Simulation summary

We ran HSE06 on ZrNbSb in I4/mmm, tetragonal and found that its unit cell volume is 250.2 Å³ and its number of formula units Z is 4.
When LiAg2Ge in Fm-3m, cubic is calculated with PBEsol, the unit cell volume (Z = 4) is 250.2 Å³.
When YAl2As in P4/mmm, tetragonal is calculated with r²SCAN, the conventional cell volume (Z = 3) is 241.3 Å³.
We ran r2SCAN+rVV10 on Ba5Bi3 in P63/mcm, hexagonal and found that its unit-cell volume is 705.9 Å³ and its number of formula units Z is 2.
When ZnBiAsSe in R3m, rhombohedral is calculated with PET-OMat-S (machine-learned potential), the volume of the conventional unit cell (hexagonal axes, 12 atoms) is 367.8 Å³.
We ran PET-OMat-S (machine-learned potential) on Ga2AlAs2N in Pm, monoclinic and found that its cell volume is 224.9 Å³, its number of atoms in the cell is 12 and its volume per atom is 18.74 Å³.
We ran PBE+D3(BJ) on PbSnP2 in R3m, rhombohedral and found that its conventional cell volume (hexagonal axes, 12 atoms) is 366.0 Å³ and its volume per atom is 30.50 Å³.
When PtNb2Te6 in C2/m, monoclinic is calculated with rVV10, the cell volume V (18 atoms) is 508.8 Å³.